Calculated properties

| compound | space group | method | result |
|---|---|---|---|
| LaB2C2 | P4/mbm, tetragonal | GGA-PBEsol | isochoric thermal pressure coefficient γ_V at room temperature calculated with PBEsol 2.41 MPa/K |
| Heusler Ni2HfAl | Fm-3m, cubic | GGA-PBEsol | isochoric thermal pressure coefficient γ_V at room temperature calculated with PBEsol 5.54 MPa/K |
| γ-titanium aluminide | P4/mmm, tetragonal | GGA-PBEsol | isochoric thermal pressure coefficient γ_V at room temperature calculated with PBEsol 3.36 MPa/K |
| Th2MoC2 | I4/mmm, tetragonal | GGA-PBEsol | isochoric thermal pressure coefficient γ_V at room temperature calculated with PBEsol 1.71 MPa/K; absolute value of the thermal pressure coefficient at room temperature (PBEsol) 1.71 MPa/K |
| AgZn2 | Fd-3m, cubic | GGA-PBEsol | isochoric thermal pressure coefficient γ_V at room temperature calculated with PBEsol 7.79 MPa/K; bulk modulus times the square of the mean linear thermal expansion coefficient at room temperature (PBEsol) 58.5 J/(m³ K²) |
| FeB-type zirconium monosilicide | - | GGA-PBEsol | isochoric thermal pressure coefficient γ_V at room temperature calculated with PBEsol 3.22 MPa/K |